DFT results

r²SCAN run on Sc6Rh5 in Immm, orthorhombic finished: states at the Fermi level per eV per atom of its element (Sc 3d) = 0.52, states at the Fermi level per eV per atom of its element (Rh 4d) = 0.15